DFT results

Rb4Y3PuO8 in R-3m | r2SCAN meta-GGA | hole mass (in the ab plane): 28 m_e | hole mass (along c): 39 m_e
LSO (Lu2SiO5), V_O center, site (0.09, 0.49, 0.14), multiplicity 8, Wyckoff letter f | r2SCAN with HSE06 band edges (remark: further charges may be stable) | zero phonon line (electron capture at charge +1): 3.14 eV | relaxation energy (electron capture at charge +1): 1.40 eV | mean phonon energy (electron capture at charge +1): 66 meV | lower bound on the Huang Rhys factor (electron capture at charge +1): 21.3 | classical barrier to nonradiative capture (electron capture at charge +1): 0.54 eV | emission peak if radiative (electron capture at charge +1): 1.74 eV
BiInTeO6 in P-31c | r2SCAN meta-GGA | rms displacement at 298 K (O, c): 0.094 Å | rms displacement at 298 K (O, perpendicular to c): 0.086 Å
CoPd5Si3 in I-4m2 | GGA-PBEsol | density of states within about 0.2 eV of the Fermi level: 0.347 states/eV per atom | shear modulus (Hill average): 58.22 GPa | Young's modulus (Hill average): 158.2 GPa | elastic constant C11: 268.4 GPa | elastic constant C12: 159.6 GPa | elastic constant C13: 131.3 GPa
Pt2NiAl in P4/mmm | r2SCAN meta-GGA | permittivity at 633 nm (ε1): -1.2 | permittivity at 633 nm (ε2): 37
ordered Sr3Sb0.5P1.5 in P21/m | r2SCAN+rVV10 | mean Bader basin volume (Sr): 22.7 Å³ | mean Bader basin volume (Sb): 57.9 Å³ | mean Bader basin volume (P): 48.6 Å³
HfPd2Cu in Pmmn | r2SCAN meta-GGA | mean Bader basin volume (Hf): 12.6 Å³ | mean Bader basin volume (Pd): 17.8 Å³ | mean Bader basin volume (Cu): 13.1 Å³
In3UBr7 in P1 | r2SCAN+U shifted to the HSE06 gap | refractive index at long wavelengths: 2.14 | electronic permittivity: 4.58 | refractive index at 589 nm: 2.35 | birefringence at long wavelengths: 0.087 | birefringence at 589 nm: 0.183 | onset of direct absorption at 1 per μm: 2.03 eV
Ti4Hg2N in Fd-3m, spin polarisation off | r2SCAN+rVV10 | energy of formation: -0.56 eV/atom
GdCuMnGe2 in I-4m2, under biaxial strain of -3.6% in the (100) plane, other dimensions fixed | GGA-PBEsol | lowest optical phonon at the zone centre (negative if imaginary): 113.7 cm⁻¹
NbSiC2 in Pmc21 | r2SCAN meta-GGA | energy of formation: -0.02 eV/atom
KMgUBr6 in P-31c | r2SCAN+U | mean electron mass: 5.60 m_e